{"compound": "CoPtNi2Si5", "space_group": "P3m1", "system": "(11-20) surface, 7.5 Å film", "method": "DFT (LDA)", "D(E) averaged from about 0.2 eV below to about 0.2 eV above EF [states/eV per atom]": 0.484}
{"compound": "intermetallic Rh2Co3Ni", "space_group": "C2/m, monoclinic", "system": "uniaxially strained by -1% along [001]", "method": "DFT-r2SCAN", "lattice constant a [Å]": 8.447, "b lattice parameter [Å]": 2.613, "lattice constant c [Å]": 7.143, "ρ_calc [g/cm^3]": 10.20, "average nearest-neighbor distance [Å]": 2.516, "minimum first-shell distance around Rh [Å]": 2.521}
{"compound": "lithium cerium hafnium selenide (Li2CeHfSe4)", "space_group": "P2/m, monoclinic", "method": "DFT-r2SCAN", "E_form [eV atom⁻¹]": -1.64}
{"compound": "monoclinic ThC2", "method": "DFT-r2SCAN", "B0 [GPa]": 124}
{"compound": "barium copper scandium telluride (BaCuScTe3)", "space_group": "P21/m, monoclinic", "method": "r2SCAN+rVV10", "CBM effective mass [m_0]": 0.54}
{"compound": "GaSbO4", "space_group": "I41/a, tetragonal", "method": "DFT-HSE06", "calculated lowest direct bandgap [eV]": 2.69}
{"compound": "La3Co2Ge2", "space_group": "Immm", "method": "DFT-r2SCAN", "dNN(Co–Co) [Å]": 2.25, "dNN(Co–Ge) [Å]": 2.47, "dNN(La–Co) [Å]": 2.97, "dNN(La–Ge) [Å]": 3.19}
{"compound": "intermetallic MgLuAu2Zn2", "space_group": "P-3m1, trigonal", "method": "DFT-PBEsol", "lowest q = 0 optical phonon frequency ν_opt (minus sign if imaginary) [cm-1]": 57.75}